Computed values

r²SCAN run on Mn2Co5SnB2 in P4/mbm finished: net magnetic moment = 1.0 μB per atom
r2SCAN+U and HSE06 run on Co2(OH)3Br in C2/m finished: highest polar longitudinal frequency = 3718 cm-1
r2SCAN+rVV10 run on Ra2ZrS4 in I4/mmm finished: formation energy = -2.2 eV per atom
PBEsol run on Co6Mg3Al2Si in Immm finished: volume = 12 Å³ per atom
r²SCAN run on Sr2Ag3InGe4 in P-4m2 finished: electrons per atom (filled shells, Ge 4s) = 1.6, band centre from the Fermi level (filled shells, Ge 4s) = -8.33 eV, electrons per atom (filled shells, Ge 4p) = 3.3, band centre from the Fermi level (filled shells, Ge 4p) = -2.67 eV
r2SCAN+rVV10 run on C10H6I2 in Cc finished: shear modulus = 3.9 GPa, Young's modulus = 10.5 GPa, Poisson ratio = 0.35, density = 2.61 g/cm³, hydrostatic bulk modulus = 11.3 GPa, universal anisotropy index = 13
r2SCAN+rVV10 shifted to the HSE06 gap run on CsK2SrCl5 in Immm finished: refractive index at 589 nm (along a) = 1.58, refractive index at 589 nm (along b) = 1.57, refractive index at 589 nm (along c) = 1.58
r²SCAN run on BaCo2Ga5 in Immm finished: bulk modulus = 60 GPa
r²SCAN run on NaTmS2 in R-3m finished: electron density of states mass = 1.4 m_e, effective density of conduction states at 300 K = 4.1e+19 per cm³, distance to the next conduction band = 2.77 eV, hole mass = 0.92 m_e, hole density of states mass = 1.9 m_e, effective density of valence states at 300 K = 6.3e+19 per cm³
r²SCAN run on BaRhPd2In4 in R-3m (remark: metallic, and in good metals electrons carry most of the heat) finished: bulk over shear modulus = 2.17, longitudinal sound speed = 3.62 km/s, transverse sound speed = 1.93 km/s, mean sound speed = 2.16 km/s, Debye temperature = 225 K, minimum lattice thermal conductivity = 0.51 W/(m K)
PET-MAD-S 1.6 (machine-learned potential) run on Ag4Sb in C2/m finished: bulk modulus = 85 GPa
r2SCAN+rVV10 run on PdBr2 in C2/c finished: formation energy = -0.4 eV per atom [observed: PdBr2 (P21/c): formation enthalpy = -104.2 kJ/mol (298 K)]